First-principles data

Compound; Symmetry; Functional; Result
Ir; -; AM05; "unit cell volume 55.72 Å³; number of atoms in the cell 4"
willemite-II Si₃N₄; No. 220; PET-OMAD-S (machine-learned potential); "cell volume (28 atoms) 269.4 Å³; volume per atom 9.620 Å³"
Re₃VHf₂; No. 194; PBE; cell volume (Z = 2) 204.7 Å³
AuPt₄; No. 12; LDA; cell volume (Z = 2) 151.3 Å³
Ti₂LaBaO₅; No. 123; PBEsol+U; "cell volume V 120.3 Å³; number of formula units Z 1"
CdTe; -; bond-order (force field); "unit cell volume 272.7 Å³; number of atoms in the cell 8"
TaInSn₂O₆; No. 123; PBE; "unit-cell volume (10 atoms) 140.6 Å³; volume per atom 14.06 Å³"
RhLiF₄; No. 14; r2SCAN; volume of the conventional unit cell (12 atoms) 131.2 Å³
AgLa₃Mg₂; No. 123; PET-OMat-S (machine-learned potential); "volume of the conventional unit cell (Z = 1) 180.9 Å³; volume per atom 30.15 Å³"
Ta₃Hg₂Se₆; No. 7; r²SCAN+rVV10; volume of the unit cell (22 atoms) 518.8 Å³
NiSeTe; No. 198; PET-OMat-S (machine-learned potential); unit cell volume (Z = 4) 235.1 Å³
wolframite WNiO₄; -; PBEsol; "unit-cell volume 124.7 Å³; number of formula units Z 2; volume per atom 10.39 Å³"
InScLaMg; No. 216; SG4; "cell volume V 411.6 Å³; number of atoms in the cell 16"
GeSiSb; R-3m; r²SCAN+D4; unit cell volume (hexagonal axes, 18 atoms) 476.6 Å³
Zn₂Ni₇Fe₂; No. 2; r2SCAN; "unit-cell volume 122.9 Å³; number of atoms in the cell 11"
Mo₂ZnO₇; No. 205; r2SCAN; unit cell volume (Z = 4) 704.8 Å³
YFe2GeP; I4mm; SevenNet-0 (machine-learned potential); "unit cell volume 150.9 Å³; number of formula units Z 2"
cubic SrCsCl₃; No. 221; r2SCAN; "unit cell volume (5 atoms) 182.2 Å³; volume per atom 36.45 Å³"
ZnCuAgSiTe₄; No. 82; r²SCAN+rVV10; cell volume V (Z = 2) 443.0 Å³
CrCu₆O₈Br; No. 225; r²SCAN+U; "unit cell volume 731.5 Å³; number of formula units Z 4"
ordered ReGe₀.₅Si₀.₅; No. 187; r2SCAN; volume of the unit cell (4 atoms) 58.96 Å³
Cd₄S₃Se; No. 156; PET-OMAD-S (machine-learned potential); "conventional cell volume 204.5 Å³; number of formula units Z 1"
CdSbO₂F; No. 11; rVV10; "unit cell volume 160.3 Å³; number of formula units Z 2"
Pb₄CaTeSe₄; No. 87; HSE06; "cell volume 599.1 Å³; number of formula units Z 2"